First-principles data

Cu2 Li2 Se1 Te1 (P4mm)
functional: DFT (r2SCAN)
conventional cell volume: 104.8 Å³
number of formula units Z: 1
volume per atom: 17.46 Å³

Mn5 Nb1 Ni2 Ta4 (C2/m)
functional: DFT (PBEsol)
conventional cell volume (Z = 2): 318.2 Å³

KFeS2 (Pbca)
functional: DFT (r2SCAN)
cell volume V: 1582 Å³
number of atoms in the cell: 64
volume per atom: 24.72 Å³

In5 Ir1 Yb1 (P4/mmm)
functional: LAK
unit cell volume: 168.9 Å³
number of atoms in the cell: 7
volume per atom: 24.13 Å³

La4 Ni2 Pd1 (Cc)
functional: DFT (r2SCAN)
unit-cell volume (Z = 4): 717.4 Å³

Hg1 O1 Zr3 (Pm-3m)
functional: DFT (PBEsol)
unit cell volume: 86.70 Å³
number of formula units Z: 1

S2 Zr1 (Fm-3m)
functional: GFN1-xTB (tight binding)
cell volume V (12 atoms): 244.7 Å³
volume per atom: 20.39 Å³

Cu2 Ge1 O2 (C2/c)
functional: PET-MAD-S 1.6 (machine-learned potential)
unit cell volume (Z = 4): 252.8 Å³

Hg1 O6 Pb2 Zn3 (P3m1)
functional: DFT (PBEsol)
unit cell volume (12 atoms): 182.1 Å³

Co3 Cr2 Ni3 S8 (F222)
functional: PET-OMat-S (machine-learned potential)
unit cell volume (Z = 4): 1106 Å³

fcc Pt
functional: SevenNet-l3i5 (machine-learned potential)
cell volume (4 atoms): 62.90 Å³

CePt3B (Pm-3m)
functional: SevenNet-0 (machine-learned potential)
unit cell volume (Z = 1): 85.10 Å³